DFT results

At the HSE06 + spin-orbit coupling level, Cu2HgSnTeS3 [Cm] shows a hole mass in the heaviest direction of 3.1 m_e, a hole density of states mass of 0.72 m_e and an effective density of valence states at 300 K of 1.5e+19 per cm³.